{"formula": "CrRu3", "sg": "Pmmn, No. 59", "case": "(0 0 1) surface plane, 13.8 Å thick film", "xc": "DFT (PBEsol)", "surface energy [J/m²]": 2.94}
{"formula": "NdGa3", "sg": "P63/mmc", "case": "(10-11) surface", "xc": "DFT (r2SCAN)", "surface energy [J/m²]": 1.11}
{"formula": "SiSBr2", "sg": "C2/c, No. 15", "case": "(1 1 0) surface plane", "xc": "DFT (r2SCAN)", "surface energy [J/m²]": 0.03}
{"formula": "L21 ZrCo2Al", "case": "(1 1 0) surface plane, 8.5 Å thick film", "xc": "hybrid DFT (HSE06)", "remark": "doubtful: it includes the strain energy of another functional's geometry", "surface energy [J/m²]": 2.01}
{"formula": "Sc5Pd2Ga5", "sg": "Immm, No. 71", "case": "(0 1 2) surface plane", "xc": "DFT (PBEsol)", "surface energy [J/m²]": 1.40}
{"formula": "GdNi7O12", "sg": "Im-3, No. 204", "case": "(1 1 0) surface plane", "xc": "DFT (r2SCAN)", "surface energy [J/m²]": 1.79}
{"formula": "Sr4Ca11CrO16", "sg": "I4/mmm, No. 139", "case": "(1 0 0) surface plane", "xc": "DFT (r2SCAN)", "remark": "may be polar", "surface energy [J/m²]": 0.66}
{"formula": "ScOI", "sg": "C2/m, No. 12", "case": "(1 0 0) surface plane, outermost layer I, subsurface I and 2 Sc", "xc": "r2SCAN+rVV10", "surface energy [J/m²]": 0.12}
{"formula": "TbFeSi2", "sg": "P21/m", "case": "(100) surface, another cut", "xc": "DFT (r2SCAN)", "surface energy [J/m²]": 1.54}
{"formula": "V6InSn", "sg": "Pmma, No. 51", "case": "(0 1 0) surface plane", "xc": "DFT (r2SCAN)", "surface energy [J/m²]": 1.94}
{"formula": "LaMg2Al9", "sg": "R-3m, No. 166", "case": "(0001) surface plane, outermost layer a half-occupied layer of Al, subsurface Mg", "xc": "DFT (r2SCAN)", "surface energy [J/m²]": 1.02}
{"formula": "Nd4Ti3O12", "sg": "R-3, No. 148", "case": "(0001) surface plane", "xc": "DFT (r2SCAN)", "surface energy [J/m²]": 1.06}